DFT results

When TiMnPb (P63/mmc) is calculated with PBEsol+DMFT, the largest lasting moment of a d shell in the paramagnet is 3.216 μB and the largest instantaneous moment of a d shell is 3.426 μB.